{"compound": "trigonal Fe7 Pd2", "space_group": "P-3m1, trigonal", "method": "r2SCAN", "remark": "another spin order may be lower", "total magnetic moment [μB per formula unit]": 21.39}
{"compound": "monoclinic C3 Ti4", "space_group": "C2/m, monoclinic", "method": "r2SCAN", "net magnetic moment [μB per formula unit]": 0.00}
{"compound": "HfCo2Pd", "space_group": "P4/mmm", "method": "r2SCAN", "magnetic moment per formula unit [μB]": 1.83}
{"compound": "double perovskite Sr2YTaO6", "method": "r2SCAN", "net moment [μB/formula unit]": 0.00}